Computed values

Calculations on Cu<sub>3</sub>Al (space group I4/mmm) with r2SCAN yield a volume of the conventional unit cell (Z = 2) of 96.52 Å³. With TM, we obtain for Re<sub>3</sub>Si (space group Pm-3n) a cell volume V of 112.4 Å³ and a number of formula units Z of 2. Calculations on Ba<sub>4</sub>CoTi<sub>3</sub>O<sub>11</sub> (space group Cmm2) with r2SCAN yield a cell volume V (Z = 2) of 514.5 Å³. Calculations on La<sub>5</sub>Ni<sub>2</sub>As (space group Pna2<sub>1</sub>) with r2SCAN yield a cell volume V of 872.6 Å³ and a number of atoms in the cell of 32. Calculations on Hg<sub>2</sub>ZnTe<sub>3</sub> (space group C2) with PET-OMat-S (machine-learned potential) yield a volume of the unit cell of 380.7 Å³, a number of formula units Z of 2 and a volume per atom of 31.73 Å³. With PET-MAD-S 1.6 (machine-learned potential), we obtain for Ga<sub>6</sub>PAs<sub>2</sub>Sb<sub>3</sub> (space group P3m1) a cell volume (Z = 1) of 304.5 Å³. Calculations on TiIrRhIn (space group I-4m2) with MACE-MPA-0 (machine-learned potential) yield a cell volume V (8 atoms) of 127.5 Å³. Calculations on MoVS<sub>4</sub> (space group Cm) with SCAN+rVV10 yield a unit cell volume of 209.6 Å³ and a number of formula units Z of 2. Calculations on CuAg<sub>3</sub>In<sub>4</sub>Te<sub>8</sub> (space group R3m) with r2SCAN yield a volume of the conventional unit cell (hexagonal axes) of 1591 Å³, a number of atoms in the cell of 48 and a volume per atom of 33.14 Å³. Calculations on Ti<sub>3</sub>LaB (space group Pm-3m) with MACE-MPA-0 (machine-learned potential) yield a cell volume of 94.44 Å³ and a number of atoms in the cell of 5. With PBE, we obtain for SiSn (space group P6<sub>3</sub>mc) a unit cell volume of 112.7 Å³ and a number of atoms in the cell of 4. With LDA, we obtain for LiO<sub>2</sub>I (space group Cmcm) (remark: doubtful: it relaxed to a cell whose proportions differ from the given one's by over 8%) a unit cell volume (Z = 4) of 231.7 Å³ and a volume per atom of 14.48 Å³. With PBE, we obtain for Li<sub>2</sub>Pt (space group P6/mmm) a volume of the conventional unit cell (Z = 1) of 40.86 Å³ and a volume per atom of 13.62 Å³. Calculations on Pb<sub>3</sub>Nb<sub>2</sub>O<sub>8</sub> (space group R-3m) with r2SCAN yield a unit cell volume (hexagonal axes, Z = 3) of 631.4 Å³. With r2SCAN, we obtain for sodium (space group Im-3m) a unit cell volume of 75.42 Å³, a number of atoms in the cell of 2 and a volume per atom of 37.71 Å³. Calculations on NiFe<sub>2</sub>Co (space group P-6m2) with EAM (force field) yield a volume of the conventional unit cell of 45.10 Å³, a number of formula units Z of 1 and a volume per atom of 11.28 Å³. Calculations on Li<sub>3</sub>Te<sub>2</sub> (space group C2/m) with r2SCAN yield a conventional cell volume of 511.6 Å³, a number of atoms in the cell of 20 and a volume per atom of 25.58 Å³. Calculations on Sc<sub>2</sub>FeRh<sub>5</sub>B<sub>2</sub> (space group P4/mbm) with r2SCAN yield a conventional cell volume (Z = 2) of 261.8 Å³ and a volume per atom of 13.09 Å³. Calculations on hafnium titanate (space group Cmmm) with r2SCAN yield a volume of the unit cell (12 atoms) of 137.5 Å³ and a volume per atom of 11.46 Å³. Calculations on TiGa2Al3 (space group P-4m2) with PET-OMAD-S (machine-learned potential) yield a unit-cell volume of 98.39 Å³ and a number of formula units Z of 1. With PBEsol, we obtain for MoAlN<sub>2</sub> (space group P3m1) a unit cell volume of 44.18 Å³ and a number of formula units Z of 1. With r2SCAN, we obtain for potassium silver nitrate (space group P2<sub>1</sub>/c) a volume of the conventional unit cell (Z = 4) of 548.8 Å³ and a volume per atom of 13.72 Å³. With r2SCAN+rVV10, we obtain for In<sub>2</sub>NCl<sub>2</sub> (space group C2/m) a volume of the unit cell (Z = 4) of 543.8 Å³. With PET-OMat-S (machine-learned potential), we obtain for Ru6HfGe4 (space group P-6m2) a unit cell volume of 168.8 Å³ and a number of formula units Z of 1. With r2SCAN+D3(BJ), we obtain for TaWS3Te (space group P3m1) a unit cell volume of 121.7 Å³ and a number of formula units Z of 1. With r2SCANh, we obtain for CuScS<sub>2</sub> (space group P3m1) a cell volume V (4 atoms) of 72.72 Å³. Calculations on Sr<sub>4</sub>PbTe<sub>4</sub>Se (space group Cm) with PBEsol yield a unit-cell volume of 687.6 Å³ and a number of formula units Z of 2. With PBEsol, we obtain for 3R-calcium digermanide (space group R-3m) a unit cell volume (hexagonal axes) of 210.7 Å³, a number of formula units Z of 3 and a volume per atom of 23.41 Å³. With BLYP, we obtain for SrIrO<sub>6</sub>I (space group P312) a conventional cell volume (Z = 1) of 144.7 Å³ and a volume per atom of 16.08 Å³. Calculations on PtO2 (space group P-3m1) with PBE yield a unit cell volume of 44.19 Å³ and a number of atoms in the cell of 3. With PET-MAD-S 1.6 (machine-learned potential), we obtain for Hf<sub>4</sub>RhAg (space group P4/mmm) a cell volume V (6 atoms) of 117.5 Å³. Calculations on CdSiBi<sub>2</sub> (space group P3m1) with MACE-MPA-0 (machine-learned potential) yield a unit cell volume (Z = 1) of 142.4 Å³.